Crystal & Space group & Functional & Remark & Magnetic moment [μB per formula unit] \\
\hline
Co4Nb2O9 & P-3c1, no. 165 & r2SCAN meta-GGA & in its own antiferromagnetic order & 0.00 \\
Gd7Ni2Te2 & Imm2, no. 44 & r2SCAN meta-GGA & the magnetic order is undecided & 54.86 \\